Within vdW-DF3-opt2, ZrW2O8 [P213] is found to have a unit cell volume of 786.7 Å³ and a number of formula units Z of 4.

Within DFT (PBEsol), Ir$_3$Pt [P$\bar{6}$m2, hexagonal] is found to have a unit cell volume (Z = 1) of 57.48 Å³.

VGaGe [Fdd2] was studied in DFT (r2SCAN), where its conventional cell volume equals 353.3 Å³ and its number of formula units Z equals 8.

Within DFT (r2SCAN), La$_2$Pt$_2$GeAs [P$\bar{6}$m2, hexagonal] is found to have a unit-cell volume of 136.8 Å³ and a number of atoms in the cell of 6.

Sr$_4$GeTe$_5$ [I4, tetragonal] was studied in r2SCAN+rVV10, where its unit cell volume equals 710.2 Å³ and its number of atoms in the cell equals 20.

GaAl4AsSb4 [R3m] was studied in DFT (PBEsol), where its unit cell volume (hexagonal axes) equals 841.1 Å³ and its number of atoms in the cell equals 30.

K$_2$Fe$_2$O(AsO$_4$)$_2$ [Pnma, orthorhombic] was studied in r2SCAN+U, where its volume of the conventional unit cell equals 883.8 Å³ and its number of formula units Z equals 4.

Within DFT (PBEsol), PbCd$_2$Se$_3$ [P3m1, trigonal] is found to have a unit cell volume of 374.8 Å³ and a number of formula units Z of 2.